Calculated properties

Task: estimate the Stillinger-Weber (force field) result for ordered ZnS0.5Se0.5 [#8].
Answer: total-energy difference E − E(ordered Pm) -0.692 meV per atom